DFT results

Within r2SCAN, SrGeO₂S (space group Cmcm) is found to have a per-atom electron population of the occupied Ge(4s) states of 0.7, a centroid of the occupied Ge 4s PDOS (E_VBM = 0) of -8.14 eV, a per-atom electron population of the occupied Ge(4p) states of 1.2, a centroid of the occupied Ge 4p PDOS (E_VBM = 0) of -5.04 eV, a per-atom electron population of the occupied O(2p) states of 5.1 and a centroid of the occupied O 2p PDOS (E_VBM = 0) of -3.09 eV.
BaZnSn (space group P6̄m2) was studied in r2SCAN, where its per-atom electron population of the occupied Ba(5p) states equals 6.0, its DOS-weighted average of E − E_F over occupied Ba 5p states equals -14.02 eV, its per-atom electron population of the occupied Zn(3d) states equals 10, its DOS-weighted average of E − E_F over occupied Zn 3d states equals -7.45 eV, its per-atom electron population of the occupied Sn(5s) states equals 1.7 and its DOS-weighted average of E − E_F over occupied Sn 5s states equals -7.18 eV.
Within r2SCAN, VMnGa₂ (space group P4/mmm) is found to have a per-atom electron population of the occupied Ga(4p) states of 2.5 and a DOS-weighted average of E − E_F over occupied Ga 4p states of -3.93 eV.
Within r2SCAN, Mn2Sn (space group Pnma) is found to have a per-atom electron population of the occupied Mn(3d) states of 5.7, a DOS-weighted average of E − E_F over occupied Mn 3d states of -2.97 eV, a per-atom electron population of the occupied Sn(5s) states of 1.5, a DOS-weighted average of E − E_F over occupied Sn 5s states of -8.22 eV, a per-atom electron population of the occupied Sn(5p) states of 3.3 and a DOS-weighted average of E − E_F over occupied Sn 5p states of -3.61 eV.